amorphous Si50Na35K15 oxide
functional: r2SCAN+rVV10
remark: a learned potential made the glass; the cells have voids; this method failed its lab check; its conductivities tend to be low
harmonic (Allen-Feldman) thermal conductivity at 100 K: 0.392 W/(m·K)
harmonic (Allen-Feldman) thermal conductivity at 150 K: 0.501 W/(m·K)
harmonic (Allen-Feldman) thermal conductivity at 200 K: 0.570 W/(m·K)
harmonic (Allen-Feldman) thermal conductivity at 250 K: 0.617 W/(m·K)
harmonic (Allen-Feldman) thermal conductivity at 400 K: 0.700 W/(m·K)
harmonic (Allen-Feldman) thermal conductivity at 500 K: 0.731 W/(m·K)

YPtAs (P63/mmc)
functional: r²SCAN
electrical resistivity at 300 K: 44 μΩ cm

Ti3Ni3PdAs4 (Pm)
functional: r²SCAN
shortest Ni–As distance: 2.31 Å
shortest Pd–As distance: 2.45 Å
shortest Ti–As distance: 2.49 Å

HfMgRh2 (P4/mmm)
functional: r²SCAN
average Bader volume per Mg atom: 5.2 Å³
average Bader volume per Hf atom: 13.0 Å³
average Bader volume per Rh atom: 22.6 Å³

SrMg5Au3 (Cmcm)
functional: r²SCAN
E<sub>f</sub>: -0.5 eV/atom

CGaSc<sub>3</sub> (No. 221), positive charge carriers (holes)
functional: r2SCAN + spin-orbit coupling
remark: The undoped crystal's own electrons and holes change the coefficient by 10 μV/K or more up to 10²⁰ per cm³ at 300 K, up to 10²⁰ at 600 K and up to 10²¹ at 900 K, and the second set's often at heavier doping and lower temperature too. Those values, of which some even have their sign reversed, hang on the overlap, and on giving electrons and holes the same relaxation time. r2SCAN can close a real gap. HSE06 gives these bands no gap
maximum power factor divided by relaxation time at 300 K: 8.5 ×10¹⁰ W/(m K² s)
maximum power factor divided by relaxation time at 600 K: 25 ×10¹⁰ W/(m K² s)
maximum power factor divided by relaxation time at 900 K: 32 ×10¹⁰ W/(m K² s)

Ru<sub>4</sub>SnZr<sub>3</sub> (No. 166)
functional: r²SCAN
electric field gradient (EFG) V<sub>zz</sub> at tin nuclei: 1.72 ×10²¹ V/m²
tin electric field gradient (EFG) asymmetry parameter: 0.00

Mg<sub>8</sub>Pd<sub>2</sub>Si (No. 12)
functional: r²SCAN
density of states at the Fermi energy: 0.32 per eV per atom

B<sub>2</sub>GeMg<sub>2</sub>Rh<sub>5</sub> (No. 127)
functional: r²SCAN
absolute value of the nuclear quadrupole coupling constant of germanium: 47.5 MHz
highest-frequency Ge NQR line: 7.92 MHz
electric field gradient (EFG) V<sub>zz</sub> at boron nuclei: 0.20 ×10²¹ V/m²
boron electric field gradient (EFG) asymmetry parameter: 0.46
absolute value of the nuclear quadrupole coupling constant of boron: 0.192 MHz
highest-frequency B NQR line: 0.099 MHz

glassy Si<sub>0.76</sub>Zr<sub>0.24</sub>O<sub>x</sub>
functional: r2SCAN+rVV10
remark: a learned potential made the glass
mass density (ρ): 2.845 g/cm³
Young's modulus of elasticity: 65.2 GPa
mean coordination of the cations: 4.34
avg. bond length: 1.750 Å
ΔE<sub>f</sub>: -3.09 eV/atom

glassy Se<sub>0.88</sub>Si<sub>0.12</sub>
functional: r2SCAN with HSE06's shift
remark: a learned potential made the glass
index of refraction at 1550 nm: 2.457

C<sub>6</sub>H<sub>4</sub>Cu<sub>2</sub>N<sub>4</sub>S<sub>2</sub> (No. 14)
functional: r2SCAN+rVV10
bulk elastic modulus: 20 GPa